{"compound": "BeLiKO2", "space_group": "C2/c, monoclinic", "method": "DFT-r2SCAN", "ΔE_hull [meV per atom]": 25, "cohesion energy [eV per atom]": 4.57, "mass density [g/cm³]": 2.85}
{"compound": "BaLa4Ti4O15", "space_group": "P3c1", "method": "DFT-HSE06", "ΔE_f [eV per atom]": -3.4}
{"compound": "CoFe3W2", "space_group": "P63/mmc, hexagonal", "method": "DFT-r2SCAN", "C11 [GPa]": 386, "C12 [GPa]": 150, "C13 [GPa]": 150, "C33 [GPa]": 442, "C44 [GPa]": 96.3}
{"compound": "BaBPO5", "space_group": "P3121", "method": "DFT-r2SCAN", "static dielectric constant": 8}
{"compound": "Au2MgF8", "space_group": "I-4, tetragonal", "method": "DFT-r2SCAN", "ΔE_hull [meV per atom]": 66, "cohesion energy [eV per atom]": 3.27, "mass density [g/cm³]": 6.29, "DFT+SOC formation energy [eV per atom]": -1.873}
{"compound": "Ca4Sn6AlZn", "space_group": "P1", "method": "DFT-PBEsol", "ΔE_f [eV per atom]": -0.5}
{"compound": "silicon(IV) selenide", "space_group": "Pa-3, cubic", "measured": "SiSe2 (phase not stated): formation enthalpy -177.6 kJ/mol (single crystal, 298.15 K, fluorine combustion calorimetry)", "method": "MS1", "remark": "doubtful: it includes the strain energy of another functional's geometry", "ΔE_f [eV per atom]": 0.1}
{"compound": "marcasite-type ruthenium diphosphide(101) surface", "space_group": "Pnnm, orthorhombic", "system": "top layer P, then Ru", "method": "DFT-r2SCAN", "average surface stress (f_xx + f_yy)/2 (positive in tension) [N/m]": 0.6}
{"compound": "LiSb3O4Cl2", "space_group": "Amm2, orthorhombic", "method": "DFT-PBEsol", "static dielectric constant": 37}
{"compound": "Ru2NdBa3O9", "space_group": "P63/mmc, hexagonal", "method": "DFT-r2SCAN", "remark": "has imaginary modes", "minimum phonon frequency (negative if imaginary) [cm⁻¹]": -40, "largest phonon frequency in the Brillouin zone [cm⁻¹]": 793}
{"compound": "Sn4RuNi", "space_group": "I4/mcm, tetragonal", "method": "DFT-r2SCAN", "real permittivity ε′ at 633 nm": 7.7, "ε_2 at 633 nm": 17}
{"compound": "Cu3Zr3O", "space_group": "Fd-3m, cubic", "method": "DFT-r2SCAN", "ε″ (interband, 3 eV)": 11, "ε″ (interband, 5 eV)": 6.3}
{"compound": "DyNaS2", "space_group": "R-3m, rhombohedral", "method": "DFT-r2SCAN", "rate of change of the top mode's frequency with pressure [cm-1/GPa]": 4.8, "Grüneisen parameter of the highest-frequency mode": 0.84, "minimum Grüneisen coefficient of vibrational modes with wavenumbers of at least 50 cm-1": 0.66, "K [GPa]": 49}
{"compound": "Sn2Nb5Ta", "space_group": "P-4m2, tetragonal", "method": "DFT-r2SCAN", "real permittivity ε′ at 633 nm": 1.6, "ε_2 at 633 nm": 26}
{"compound": "Al2GaNiAg2Ti3", "space_group": "Amm2, orthorhombic", "method": "BLYP", "calculated E_g [eV]": 0.0}
{"compound": "SrMnAsF", "space_group": "P4/nmm", "method": "DFT-r2SCAN", "effective mass of electrons [mₑ]": 2.60}